Simulation summary

When CsF3OV (Pbam, #55) is calculated with DFT-r2SCAN (remark: other calculations of this phase find no net moment), the net magnetisation is 1.00 μB per formula unit.